Simulation summary

monoclinic PbTiP₂O₈ (C2/c), n-type carriers | HSE06 with spin–orbit coupling | (S²σ/τ)_max at room temperature 12 ×10¹⁰ W/(m K² s) | (S²σ/τ)_max at T = 600 K 16 ×10¹⁰ W/(m K² s) | (S²σ/τ)_max at T = 900 K 16 ×10¹⁰ W/(m K² s)
orthorhombic SnBeN₂ (Pna2₁), p-type conduction | r2SCAN with spin–orbit coupling | (S²σ/τ)_max at room temperature 11 ×10¹⁰ W/(m K² s) | (S²σ/τ)_max at T = 600 K 33 ×10¹⁰ W/(m K² s) | (S²σ/τ)_max at T = 900 K 57 ×10¹⁰ W/(m K² s)
tetragonal BaGe₂P₂ (P4₂mc), n-type carriers | HSE06 with spin–orbit coupling | max. power factor/τ (Seebeck magnitude ≥ 100 μV/K, T = 300 K) 13 ×10¹⁰ W/(m K² s)
monoclinic Be₂Ge₂As₃P (C2), n-type carriers | r2SCAN with spin–orbit coupling (remark: The undoped crystal's own electrons and holes change the coefficient by 10 μV/K or more up to 10¹⁸ per cm³ at 900 K, and the second set's often at heavier doping and lower temperature too. Those values hang on the gap, and on giving electrons and holes the same relaxation time. r2SCAN usually makes a gap too narrow. HSE06 gives these bands a gap of 1.24 eV) | (S²σ/τ)_max at room temperature 6.4 ×10¹⁰ W/(m K² s) | (S²σ/τ)_max at T = 600 K 29 ×10¹⁰ W/(m K² s) | (S²σ/τ)_max at T = 900 K 67 ×10¹⁰ W/(m K² s)
Ba2SrUO6 (P21/c), electrons | r2SCAN with spin–orbit coupling (remark: The electrons are so heavy that they may hop rather than move in bands, which the calculation assumes) | (S²σ/τ)_max at room temperature 0.32 ×10¹⁰ W/(m K² s) | (S²σ/τ)_max at T = 600 K 0.17 ×10¹⁰ W/(m K² s) | (S²σ/τ)_max at T = 900 K 0.12 ×10¹⁰ W/(m K² s)
monoclinic Al₂GaN₃ (Cm), n-type carriers | r2SCAN with spin–orbit coupling | (S²σ/τ)_max at room temperature 2.2 ×10¹⁰ W/(m K² s) | (S²σ/τ)_max at T = 600 K 5.9 ×10¹⁰ W/(m K² s) | (S²σ/τ)_max at T = 900 K 11 ×10¹⁰ W/(m K² s)
α-germanium(II) selenide (Pnma), n-type carriers | r2SCAN with spin–orbit coupling (remark: The undoped crystal's own electrons and holes change the coefficient by 10 μV/K or more up to 10¹⁸ per cm³ at 900 K, and the second set's often at heavier doping and lower temperature too. Those values hang on the gap, and on giving electrons and holes the same relaxation time. r2SCAN usually makes a gap too narrow. HSE06 gives these bands a gap of 1.34 eV) | max. power factor/τ (Seebeck magnitude ≥ 100 μV/K, T = 300 K) 24 ×10¹⁰ W/(m K² s)
monoclinic Zn₂InO₆P (C2/c), p-type conduction | r2SCAN with spin–orbit coupling | (S²σ/τ)_max at room temperature 17 ×10¹⁰ W/(m K² s) | (S²σ/τ)_max at T = 600 K 26 ×10¹⁰ W/(m K² s) | (S²σ/τ)_max at T = 900 K 29 ×10¹⁰ W/(m K² s)
rhombohedral thallium iodate (R3m), n-type carriers | r2SCAN with spin–orbit coupling | (S²σ/τ)_max at room temperature 2.8 ×10¹⁰ W/(m K² s) | (S²σ/τ)_max at T = 600 K 10 ×10¹⁰ W/(m K² s) | (S²σ/τ)_max at T = 900 K 23 ×10¹⁰ W/(m K² s)
Cs3PdH5 (P4/mbm), holes | r2SCAN with spin–orbit coupling | (S²σ/τ)_max at room temperature 3.5 ×10¹⁰ W/(m K² s) | (S²σ/τ)_max at T = 600 K 9.3 ×10¹⁰ W/(m K² s) | (S²σ/τ)_max at T = 900 K 16 ×10¹⁰ W/(m K² s)
trigonal AlSiSe₃ (P-31m), n-type carriers | HSE06 with spin–orbit coupling | max. power factor/τ (Seebeck magnitude ≥ 100 μV/K, T = 300 K) 1.8 ×10¹⁰ W/(m K² s) | max. power factor/τ (Seebeck magnitude ≥ 100 μV/K, T = 600 K) 49 ×10¹⁰ W/(m K² s)
tetragonal TaZrScO₆ (P4₂nm), p-type conduction | HSE06 with spin–orbit coupling | (S²σ/τ)_max at room temperature 5.7 ×10¹⁰ W/(m K² s) | (S²σ/τ)_max at T = 600 K 15 ×10¹⁰ W/(m K² s) | (S²σ/τ)_max at T = 900 K 25 ×10¹⁰ W/(m K² s)
rhombohedral SnZrMg₂O₆ (R3), n-type carriers | r2SCAN with spin–orbit coupling | (S²σ/τ)_max at room temperature 13 ×10¹⁰ W/(m K² s) | (S²σ/τ)_max at T = 600 K 34 ×10¹⁰ W/(m K² s) | (S²σ/τ)_max at T = 900 K 46 ×10¹⁰ W/(m K² s)
monoclinic Zn₃Te₂Se (Cc), p-type conduction | r2SCAN with spin–orbit coupling | (S²σ/τ)_max at room temperature 5.9 ×10¹⁰ W/(m K² s) | (S²σ/τ)_max at T = 600 K 17 ×10¹⁰ W/(m K² s) | (S²σ/τ)_max at T = 900 K 31 ×10¹⁰ W/(m K² s)
AgZr2(PO4)3 (R-3c), holes | r2SCAN with spin–orbit coupling (remark: The holes are so heavy that they may hop rather than move in bands, which the calculation assumes) | (S²σ/τ)_max at room temperature 7.1 ×10¹⁰ W/(m K² s) | (S²σ/τ)_max at T = 600 K 8.5 ×10¹⁰ W/(m K² s) | (S²σ/τ)_max at T = 900 K 7.3 ×10¹⁰ W/(m K² s)
BaO (P63/mmc), holes | HSE06 with spin–orbit coupling | (S²σ/τ)_max at room temperature 21 ×10¹⁰ W/(m K² s) | (S²σ/τ)_max at T = 600 K 56 ×10¹⁰ W/(m K² s) | (S²σ/τ)_max at T = 900 K 81 ×10¹⁰ W/(m K² s)